{"formula": "hexagonal dirubidium hexafluoromanganate", "case": "non-spin-polarized", "xc": "WC", "remark": "doubtful: it includes the strain energy of another functional's geometry", "energy relative to the ferromagnetic start [meV per Mn atom]": 2010}